r2SCAN+DMFT at 600 K with a fixed double counting gives Ti₇K₇SbTe₁₃ (R3) (double counting: fixed, bands: r2scan, kelvin: 600) a magnetic ions' share of the states at the poorer edge of the gap by DMFT, taken as 0 if there is no gap or a wide band sets it of 0.00 %. r2SCAN+DMFT at 600 K gives VBaO₃ (P6₃/mmc) (double counting: following, bands: r2scan, kelvin: 600) a magnetic ions' share of the states at the poorer edge of the gap by DMFT, taken as 0 if there is no gap or a wide band sets it of 0.00 %. PBEsol+DMFT at 600 K with a fixed double counting predicts that ZnNi₅Co₆ (P4/mmm) (double counting: fixed, kelvin: 600) has a magnetic ions' share of the states at the poorer edge of the gap by DMFT, taken as 0 if there is no gap or a wide band sets it of 0.00 %. r2SCAN+DMFT at 600 K with J = 0.5 eV and a fixed double counting gives Heusler SnMnCo₂ (j: 0.5, double counting: fixed, bands: r2scan, kelvin: 600) a magnetic ions' share of the states at the poorer edge of the gap by DMFT, taken as 0 if there is no gap or a wide band sets it of 0.00 %. r2SCAN+DMFT at 600 K with a fixed double counting gives Ga₃Mn₅ (Cmmm) a magnetic ions' share of the states at the poorer edge of the gap by DMFT, taken as 0 if there is no gap or a wide band sets it of 0.00 % and a mean lasting moment of the Mn atoms by DMFT of 2.91 μB. PBEsol+DMFT at 600 K with a fixed double counting predicts that RuZr₃O (Cmcm) has a magnetic ions' share of the states at the poorer edge of the gap by DMFT, taken as 0 if there is no gap or a wide band sets it of 0.00 %. r2SCAN+DMFT at 600 K with a fixed double counting gives Co₈GeS₈ (Fm3̄m) (double counting: fixed, bands: r2scan, kelvin: 600) a magnetic ions' share of the states at the poorer edge of the gap by DMFT, taken as 0 if there is no gap or a wide band sets it of 0.00 %. PBEsol+DMFT at 600 K with a fixed double counting gives Nb₈NiSi₂Te₈ (I222) (double counting: fixed, bands: pbesol, kelvin: 600) a magnetic ions' share of the states at the poorer edge of the gap by DMFT, taken as 0 if there is no gap or a wide band sets it of 0.00 %. r2SCAN+DMFT at 600 K gives PdMnGe (P6̄2m) (double counting: following, bands: r2scan, kelvin: 600) a magnetic ions' share of the states at the poorer edge of the gap by DMFT, taken as 0 if there is no gap or a wide band sets it of 0.00 %. r2SCAN+DMFT at 600 K with U = 9 eV gives MgVO3 (Cmcm) (u: 9.0, double counting: following, kelvin: 600) a magnetic ions' share of the states at the poorer edge of the gap by DMFT, taken as 0 if there is no gap or a wide band sets it of 80 %. r2SCAN+DMFT at 600 K with a fixed double counting predicts that Cu₇Mn (Fm3̄m) has a magnetic ions' share of the states at the poorer edge of the gap by DMFT, taken as 0 if there is no gap or a wide band sets it of 0.00 % and a mean lasting moment of the Mn atoms by DMFT of 3.46 μB. PBEsol+DMFT at 600 K with a fixed double counting gives VSi₄C₅ (I4̄) (double counting: fixed, bands: pbesol, kelvin: 600) a magnetic ions' share of the states at the poorer edge of the gap by DMFT, taken as 0 if there is no gap or a wide band sets it of 0.00 %. PBEsol+DMFT at 600 K with a fixed double counting gives Fe6Si2B (P-62m) a magnetic ions' share of the states at the poorer edge of the gap by DMFT, taken as 0 if there is no gap or a wide band sets it of 0.00 %. r2SCAN+DMFT at 600 K with a fixed double counting predicts that WNb₇Ti₂Se₁₆ (P6̄m2) (double counting: fixed, bands: r2scan, kelvin: 600) has a magnetic ions' share of the states at the poorer edge of the gap by DMFT, taken as 0 if there is no gap or a wide band sets it of 0.00 %. r2SCAN+DMFT at 600 K with a fixed double counting predicts that A-site-ordered perovskite calcium copper ruthenate (double counting: fixed, kelvin: 600) has a magnetic ions' share of the states at the poorer edge of the gap by DMFT, taken as 0 if there is no gap or a wide band sets it of 0.00 %. PBEsol+DMFT at 600 K with a fixed double counting predicts that MoTa₃S₈ (Cm) has a magnetic ions' share of the states at the poorer edge of the gap by DMFT, taken as 0 if there is no gap or a wide band sets it of 0.00 %. PBEsol+DMFT at 600 K with U = 6.2 eV and a fixed double counting gives Fe₅Mn₃ (Cmmm) (u: 6.2, double counting: fixed, bands: pbesol, kelvin: 600) a magnetic ions' share of the states at the poorer edge of the gap by DMFT, taken as 0 if there is no gap or a wide band sets it of 0.00 %. PBEsol+DMFT at 600 K with a fixed double counting predicts that Rh₂NiSe₄ (C2/m) has a magnetic ions' share of the states at the poorer edge of the gap by DMFT, taken as 0 if there is no gap or a wide band sets it of 0.00 %. r2SCAN+DMFT at 600 K with a fixed double counting predicts that Ti₂CrN₃ (Immm) (double counting: fixed, bands: r2scan, kelvin: 600) has a magnetic ions' share of the states at the poorer edge of the gap by DMFT, taken as 0 if there is no gap or a wide band sets it of 0.00 %. r2SCAN+DMFT at 600 K with a fixed double counting predicts that Ni₄ZrAs₂ (P4₂/mnm) (double counting: fixed, bands: r2scan, kelvin: 600) has a magnetic ions' share of the states at the poorer edge of the gap by DMFT, taken as 0 if there is no gap or a wide band sets it of 0.00 %. PBEsol+DMFT at 600 K with U = 6.7 eV and a fixed double counting gives Co3NiCu6 (R3m) (u: 6.7, double counting: fixed, bands: pbesol, kelvin: 600) a magnetic ions' share of the states at the poorer edge of the gap by DMFT, taken as 0 if there is no gap or a wide band sets it of 0.00 %. r2SCAN+DMFT at 600 K with a fixed double counting gives Fe3Co2Rh (P-3m1) (double counting: fixed, kelvin: 600) a magnetic ions' share of the states at the poorer edge of the gap by DMFT, taken as 0 if there is no gap or a wide band sets it of 0.00 %. PBEsol+DMFT at 600 K predicts that V₃Rh₅O₁₆ (Cmmm) (double counting: following, bands: pbesol, kelvin: 600) has a magnetic ions' share of the states at the poorer edge of the gap by DMFT, taken as 0 if there is no gap or a wide band sets it of 0.00 %. PBEsol+DMFT at 600 K with a fixed double counting gives Ni4Pd5Cu (P4/m) (double counting: fixed, bands: pbesol, kelvin: 600) a magnetic ions' share of the states at the poorer edge of the gap by DMFT, taken as 0 if there is no gap or a wide band sets it of 0.00 %.